We ran r²SCAN on the Rh-Sn compound RhSn (P6$_3$/mmc, hexagonal) and found that its stiffness coefficient c$_{11}$ is 178 GPa, its stiffness coefficient c$_{12}$ is 140 GPa, its stiffness coefficient c$_{13}$ is 111 GPa, its stiffness coefficient c$_{33}$ is 252 GPa and its stiffness coefficient c$_{44}$ is 97.7 GPa.
We ran r²SCAN on NbVMn2 (Fm-3m) and found that its stiffness coefficient c$_{11}$ is 184 GPa, its stiffness coefficient c$_{12}$ is 55.4 GPa and its stiffness coefficient c$_{44}$ is 56.4 GPa.
We ran r2SCAN+rVV10 on Au(AsF$_6$)F (P2$_1$/c, monoclinic) and found that its stiffness coefficient c$_{44}$ is 9.1 GPa, its stiffness coefficient c$_{55}$ is 8.6 GPa, its stiffness coefficient c$_{66}$ is 3.2 GPa, its stiffness coefficient c$_{15}$ is 1.6 GPa, its stiffness coefficient c$_{25}$ is 1.4 GPa and its stiffness coefficient c$_{35}$ is -13.1 GPa.
We ran r²SCAN on the Sr-Ca-Au compound Sr$_3$Ca$_4$Au$_4$ (Immm, orthorhombic) and found that its stiffness coefficient c$_{44}$ is 11.3 GPa, its stiffness coefficient c$_{55}$ is 13.2 GPa and its stiffness coefficient c$_{66}$ is 19.7 GPa.
We ran r²SCAN on MgAgAl (Imma) and found that its stiffness coefficient c$_{44}$ is 53.9 GPa, its stiffness coefficient c$_{55}$ is 61.6 GPa and its stiffness coefficient c$_{66}$ is 31.0 GPa.
When C$_{12}$H$_{13}$O$_9$Rb (P$\bar{1}$, triclinic) is calculated with r2SCAN+rVV10, the stiffness coefficient c$_{45}$ is -2.5 GPa, the stiffness coefficient c$_{46}$ is -3.0 GPa and the stiffness coefficient c$_{56}$ is 1.0 GPa.
When AgReF6 (R-3) is calculated with r²SCAN, the stiffness coefficient c$_{11}$ is 22.2 GPa, the stiffness coefficient c$_{12}$ is 9.1 GPa, the stiffness coefficient c$_{13}$ is 13.2 GPa, the stiffness coefficient c$_{33}$ is 19.1 GPa, the stiffness coefficient c$_{44}$ is 10.6 GPa and the stiffness coefficient c$_{14}$ is -4.9 GPa.
When Cu$_8$P (copper phosphide) (I4/mmm, tetragonal) is calculated with r²SCAN, the stiffness coefficient c$_{11}$ is 241 GPa, the stiffness coefficient c$_{12}$ is 93.5 GPa, the stiffness coefficient c$_{13}$ is 139 GPa, the stiffness coefficient c$_{33}$ is 201 GPa, the stiffness coefficient c$_{44}$ is 73.3 GPa and the stiffness coefficient c$_{66}$ is 22.9 GPa.
We ran r²SCAN on the Mn-Au-Zn compound MnAu$_4$Zn$_3$ (I4/mmm, tetragonal) and found that its stiffness coefficient c$_{11}$ is 189 GPa, its stiffness coefficient c$_{12}$ is 76.7 GPa, its stiffness coefficient c$_{13}$ is 126 GPa, its stiffness coefficient c$_{33}$ is 140 GPa, its stiffness coefficient c$_{44}$ is 54.9 GPa and its stiffness coefficient c$_{66}$ is 4.8 GPa.
We ran r²SCAN on Ba$_2$SmReO$_6$ (barium samarium rhenium oxide) (Fm$\bar{3}$m, cubic) and found that its stiffness coefficient c$_{11}$ is 262 GPa, its stiffness coefficient c$_{12}$ is 95.7 GPa and its stiffness coefficient c$_{44}$ is 50.0 GPa.
When Ni$_2$Fe$_3$Cr(PO$_4$)$_6$ (R3, rhombohedral) is calculated with r2SCAN+U, the stiffness coefficient c$_{11}$ is 248 GPa, the stiffness coefficient c$_{12}$ is 117 GPa, the stiffness coefficient c$_{13}$ is 90.1 GPa, the stiffness coefficient c$_{33}$ is 207 GPa, the stiffness coefficient c$_{44}$ is 52.5 GPa and the stiffness coefficient c$_{14}$ is 0.7 GPa.
When olivine-type Mn$_2$SnSe$_4$ is calculated with r2SCAN+rVV10, the stiffness coefficient c$_{11}$ is 78.5 GPa, the stiffness coefficient c$_{12}$ is 35.4 GPa, the stiffness coefficient c$_{13}$ is 31.9 GPa, the stiffness coefficient c$_{22}$ is 77.2 GPa, the stiffness coefficient c$_{23}$ is 31.0 GPa and the stiffness coefficient c$_{33}$ is 118 GPa.
We ran r2SCAN+rVV10 on YCu$_2$Te$_3$ (yttrium copper telluride) (C2/m, monoclinic) and found that its stiffness coefficient c$_{46}$ is 3.2 GPa.
We ran r2SCAN+U on ZnCoP2O7 (P21/c) and found that its stiffness coefficient c$_{46}$ is -14.3 GPa.
When ordered Cd$_{0.8}$Zn$_{0.2}$O (I4, tetragonal) is calculated with r²SCAN, the stiffness coefficient c$_{16}$ is 4.2 GPa.
We ran r²SCAN on TmWO$_4$Br (P$\bar{1}$, triclinic) and found that its stiffness coefficient c$_{45}$ is 1.8 GPa, its stiffness coefficient c$_{46}$ is 1.9 GPa and its stiffness coefficient c$_{56}$ is 5.0 GPa.
We ran r2SCAN+rVV10 and r2SCAN on Ag$_2$MgTiSe$_4$ (silver magnesium titanium selenide) (I$\bar{4}$, tetragonal) and found that its stiffness coefficient c$_{16}$ is 0.4 GPa.
When MnSb2F8 (C2/m) is calculated with r2SCAN+U+rVV10, the stiffness coefficient c$_{46}$ is 10.0 GPa.
We ran r2SCAN+rVV10 on Sr2AgN (R-3m, rhombohedral) and found that its stiffness coefficient c$_{11}$ is 75.7 GPa, its stiffness coefficient c$_{12}$ is 25.0 GPa, its stiffness coefficient c$_{13}$ is 24.7 GPa, its stiffness coefficient c$_{33}$ is 76.8 GPa, its stiffness coefficient c$_{44}$ is 22.4 GPa and its stiffness coefficient c$_{14}$ is 9.1 GPa.